Task: estimate the r²SCAN result for orthorhombic Ni5CuGa2 in Pbam.
Answer: mean Bader charge (Ni) -0.17 e, mean Bader charge (Cu) -0.05 e and mean Bader charge (Ga) 0.44 e

Task: estimate the r²SCAN result for monoclinic Pt3Ag5 in C2/m.
Answer: mean Bader charge (Pt) -0.17 e and mean Bader charge (Ag) 0.10 e

Task: estimate the r²SCAN+rVV10 result for triclinic C17H14CuN3S in P-1.
Answer: mean Bader charge (N) -1.26 e, mean Bader charge (H) 0.06 e, mean Bader charge (Cu) 0.73 e, mean Bader charge (C) 0.13 e and mean Bader charge (S) 0.13 e

Q: What does r²SCAN give for monoclinic La4Mg3Ir2 in P2/m?
A: The mean Bader charge (La) is 1.07 e, the mean Bader charge (Mg) is 0.10 e and the mean Bader charge (Ir) is -2.28 e.